Calculated properties

With r²SCAN, we obtain for β-BaZn₂P₂ an in-plane (ab) hole effective mass of 0.94 m_0 and a mh* along c of 0.20 m_0.
With r²SCAN, we obtain for cubic MoFe₄Cu (space group F-43m) a principal component of the electric field gradient at the molybdenum site of 0.00 ×10²¹ V/m², a principal component of the electric field gradient at the iron site of -8.55 ×10²¹ V/m², an asymmetry parameter η of the Fe EFG tensor of 0.00 and a principal component of the electric field gradient at the copper site of 0.00 ×10²¹ V/m².
With r²SCAN, we obtain for orthorhombic EuMgPd (space group Pnma) a hyperbolic bandwidth of 0.00 eV and a mean ε2 over 800–2500 nm (interband only, no Drude term) of 39.
Calculations on triclinic MoTe₄Br (space group P-1) with HSE06+SOC yield an intrinsic Seebeck coefficient at 600 K with DOS scattering of -743 μV/K and an intrinsic Seebeck coefficient at 900 K with DOS scattering of -471 μV/K.
Calculations on trigonal Ge₂SnS₂Te (space group P3m1) with r²SCAN (remark: doubtful: it relaxed to a cell whose proportions differ from the given one's by over 8%) yield a mean atomic volume of 25.1 A^3/atom.
With HSE06, we obtain for tetragonal TiVO₄ (space group I4₁md) a calculated Eg of 2.23 eV.
With r²SCAN, we obtain for tetragonal YZrSn (space group P4/nmm) an unscreened intraband plasma energy of 2.66 eV, an unscreened plasma energy (minimum over polarisation directions) of 1.49 eV, an energy of the lowest plasmon mode of 14.45 eV, a percentage of solar radiation absorbed by an opaque slab of 51 %, a T_lum (film thickness 10 nm) of 23 % and a hyperbolic bandwidth of 0.00 eV.
Calculations on BaIn2O4 (space group P21/c) with r2SCAN+rVV10 yield a magnetization M of 0.00 μB per atom.
Calculations on orthorhombic Fr₂AuAs (space group Cmcm) with r2SCAN+rVV10 shifted to the HSE06 gap yield a calculated absorption onset relative to the band gap of 0.29 eV, an E_onset (direct absorption, α = 10/μm) of 1.89 eV, an α_dir(589 nm) of 13 per μm and an ideal solar conversion efficiency of a 0.5 micron thick PV cell without phonon-assisted absorption of 26.3 %.
With r²SCAN, we obtain for hexagonal Mg₂Ni₃In₃ (space group P6₃/mcm) an imaginary dielectric function ε2 (interband only) at 0.5 eV of 69, an imaginary dielectric function ε2 (interband only) at 0.75 eV of 44, an imaginary dielectric function ε2 (interband only) at 1 eV of 38, an imaginary dielectric function ε2 (interband only) at 1.25 eV of 41, an imaginary dielectric function ε2 (interband only) at 1.5 eV of 45 and an imaginary dielectric function ε2 (interband only) at 2 eV of 20.
Calculations on a silicon substitutional on vanadium (Si(V)) in monoclinic TaVO₅ (space group P2₁/c) (4e site (0.15, 0.74, 0.56)) with r2SCAN with HSE06 band edges (remark: further charges may be stable) yield a number of unpaired spins in charge state 0 of 1 and a number of unpaired spins in charge state -1 of 0.00.
Calculations on monoclinic SbAsV₂O₈ (space group P2) with B3PW91 yield a calculated Eg of 3.77 eV.
Calculations on hexagonal LaNb₆Sn₆ (space group P6/mmm) with r²SCAN yield a maximum ρλ over the transport axes of 108 ×10⁻¹⁶ Ω m².
With r²SCAN, we obtain for tetragonal Rh₂PtIn (space group I4/mmm) an imaginary dielectric function ε2 (interband only) at 0.5 eV of 78, an imaginary dielectric function ε2 (interband only) at 0.75 eV of 58, an imaginary dielectric function ε2 (interband only) at 1 eV of 54, an imaginary dielectric function ε2 (interband only) at 1.25 eV of 44, an imaginary dielectric function ε2 (interband only) at 1.5 eV of 38 and an imaginary dielectric function ε2 (interband only) at 2 eV of 31.
With r2SCAN with HSE06 band edges, we obtain for Ti on Ta's site in Aurivillius-phase SrBi2Ta2O9 (space group Cmc21) (in the growth that favours it most) (remark: further charges may be stable) a formation energy (EF = Eg/2) of 0.32 eV.
With r2SCAN with HSE06 band edges, we obtain for an oxygen vacancy (V(O)) in rhombohedral CaAl₂O(BO₃)₂ (space group R-3c) (under growth conditions most conducive to the defect, on the 6a site at (0, 0, 0.25)) (remark: further charges may be stable) a formation energy (EF = Eg/2) of 1.51 eV.